rMS-RPBEl predicts that Nb2Co3NiSi4 [No. 21] (remark: another spin order may be lower) has a total magnetic moment per formula unit of 0.54 μB.

r²SCAN predicts that MgB2CrO6 [R-3] has a total magnetic moment per formula unit of 2.0 μB.

LDA predicts that RuCo [No. 51] (remark: other calculations of this phase find no net moment) has a total magnetic moment per formula unit of 0.54 μB.

r2SCAN+rVV10 predicts that RbZr2OTe2 [Amm2] has a total magnetic moment per formula unit of 0.00 μB.

r2SCAN+U predicts that Cu2NiO3 [Pmmn] has a total magnetic moment per formula unit of 0.00 μB.

LDA gives Fe3AlSi2 [No. 191] (remark: other calculations of this phase find no net moment) a total magnetic moment per formula unit of 3.81 μB.

r²SCAN gives BaZnGeSe4 [I222] a total magnetic moment per formula unit of 0.00 μB.

GGA-PBEsol gives L12 Fe3Ga a total magnetic moment per formula unit of 6.88 μB.

r²SCAN gives V5Mo5Cr2 [No. 12] a total magnetic moment per formula unit of 0.00 μB.

HSE06+D3 gives Ga3SiCN3 [Pm] a total magnetic moment per formula unit of 0.00 μB.

r²SCAN gives Sc3TaC4 [No. 221] a total magnetic moment per formula unit of 0.00 μB.

r²SCAN gives Sc2PtB3C3Bi [R3] a total magnetic moment per formula unit of 0.00 μB.

GGA-PBEsol gives Fe7Ni2 [No. 164] a total magnetic moment per formula unit of 19.23 μB.

LDA predicts that EuCuO2 [R-3m] has a total magnetic moment per formula unit of 6.0 μB.

r2SCAN0 predicts that Ba3Y4O9 [No. 155] has a total magnetic moment per formula unit of 0.00 μB.

HSEsol gives CuCdAlTe3 [No. 20] a total magnetic moment per formula unit of 0.00 μB.

r²SCAN predicts that Pt4Ag3Au5 [P-3m1] has a total magnetic moment per formula unit of 0.00 μB.

r2SCAN+rVV10 predicts that Ba4Fe2Te4Br5 [I4/m] has a total magnetic moment per formula unit of 0.00 μB.

GGA-PBEsol predicts that MnNiAs2O6 [No. 160] (remark: another spin order may be lower) has a total magnetic moment per formula unit of 5.0 μB.

r²SCAN predicts that Ti3Os [No. 225] has a total magnetic moment per formula unit of 2.77 μB.

r2SCAN+rVV10 gives K2AgVSe4 [Fddd] a total magnetic moment per formula unit of 0.00 μB.

r²SCAN gives BaMnAs2 [Amm2] a total magnetic moment per formula unit of 0.00 μB.

r²SCAN predicts that Bi16MnTi15O56 [No. 2] (remark: the magnetic order is undecided) has a total magnetic moment per formula unit of 3.00 μB.

GGA-PBE gives Co2NiCu3 [No. 164] (remark: another spin order may be lower) a total magnetic moment per formula unit of 3.85 μB.